LaNdS2F2 (space group P4mm) by r²SCAN (remark: 4f levels left out) → E above hull 6 meV atom⁻¹, ρ_calc 5.75 g/cc
RhSnTe (space group P21/c) by r²SCAN → E above hull 0.0 meV atom⁻¹, atomisation energy per atom 4.18 eV per atom, ρ_calc 8.55 g/cc, E_form (SOC) -0.520 eV per atom
CuCr4VSe8 (space group F-43m) by r2SCAN and HSE06 → low-frequency dielectric constant 16
RbNaMgSb (space group P4/nmm) by r²SCAN → volume per atom 41 A^3/atom
Ra2LaPO6 (space group Fm-3m) by GGA-PBEsol → low-frequency dielectric constant 22
Cd3MgS2Se2 (space group P3m1) by r²SCAN → directional harmonic mean hole mass ⟨1/m_h*⟩⁻¹ 0.451 mₑ
Cu2BeGeS4 (space group I-42m) by HSE → magnetic moment 0.0 μB per atom
Zr3Mn2Pd (space group P4/mmm) by r²SCAN → shear modulus μ 36.7 GPa, Young modulus 97.7 GPa, negative ratio of transverse to axial strain 0.33, ρ_calc 7.21 g/cc, bulk modulus 95.4 GPa, elastic anisotropy (universal index) 2.4